Within r2SCAN, Rb$_{2}$RhF$_{6}$ (P$\bar{3}$m1) is found to have a Rh–F nearest-neighbor distance of 1.92 angstrom and a Rb–F nearest-neighbor distance of 2.95 angstrom.
Within r²SCAN+rVV10, RbNaNpCl$_{5}$ (C2/c) is found to have a Na–Cl nearest-neighbor distance of 2.62 angstrom, a Np–Cl nearest-neighbor distance of 2.72 angstrom and a Rb–Cl nearest-neighbor distance of 3.22 angstrom.
Within r²SCAN+rVV10, Ac$_{6}$ZnSi$_{2}$S$_{14}$ (P3) is found to have a Si–S nearest-neighbor distance of 2.10 angstrom, a Zn–S nearest-neighbor distance of 2.26 angstrom and an Ac–S nearest-neighbor distance of 2.92 angstrom.
ZrV$_{2}$Mn$_{3}$ (P4/mmm) was studied in r2SCAN, where its V–Mn nearest-neighbor distance equals 2.56 angstrom and its Zr–Mn nearest-neighbor distance equals 2.97 angstrom.